First-principles data

Co2Ni3Pt in R-3m | HSE06 | computed band gap 0.00 eV
NaCaNi2H6 in Fm-3m | r2SCAN | computed band gap 0.00 eV
KBa2BiO5 in Immm | WC | computed band gap 1.54 eV
Sr2AuO4 in I4/mmm, same cell size and shape as Sr2CuO4 | r²SCAN+rVV10 | computed band gap 0.00 eV
LaY2In2 in P-1 | r2SCAN | computed band gap 0.00 eV
osmium monosilicide in F-43m | HSE06+D3 | computed band gap 0.16 eV [lab value: OsSi (P213): band gap = 0.34 eV (direct)]
Li2RhGa in F-43m, ε_biax = +2.4% in the (001) plane, all other strains zero | HSE12s | computed band gap 0.00 eV
V8Mo4Cr in C2/m | r2SCAN | computed band gap 0.00 eV
KGa2Te6Cl9 in P1 | DD-r²SCANH with spin-orbit coupling | computed band gap 2.97 eV
NaSrSb in Pnma | HSE06 | computed band gap 1.74 eV
KYSiS4 in P21 | HSE06 | computed band gap 3.87 eV
GaBP2 in P-4m2, -0.5% [001] uniaxial strain | GLLB-SC | computed band gap 0.88 eV
ordered Al0.5Ga0.5N in P3m1, uniaxially strained by +2.4% along [0001], zero transverse strain | GW (G0W0 from PBE) | computed band gap 3.99 eV
RbSO3F in Pnma | HSE06 | computed band gap 7.35 eV
Cu2IrHg in P4/mmm | HSE03 | computed band gap 0.00 eV
AcMgPuO6 in P312 | HSE06 | computed band gap 2.94 eV
AuAg2In(1 0 0) surface in I-4m2, 4.2 Å slab | r2SCAN | computed band gap 0.00 eV
MgHfCu4 in F-43m | SCAN | computed band gap 0.00 eV
iridarsenite (IrAs2) in P21/c | vdW-DF3-opt2 | computed band gap 0.82 eV [lab value: optical gap = 1.0 eV (298 K, approximate)]
Nb3Mo3SnGe in R3 | vdW-DF3-opt1 | computed band gap 0.00 eV
KBi4F13 in I-4 | HSE06 | computed band gap 6.60 eV
Cd4SnSiO8 in P2/m | HSE06 | computed band gap 2.23 eV
potassium plumbite in P-1 | r2SCAN | computed band gap 2.22 eV
AlSiP in P3m1, -4.5% biaxial strain in the (0001) plane, other dimensions held | HSE06 | computed band gap 1.17 eV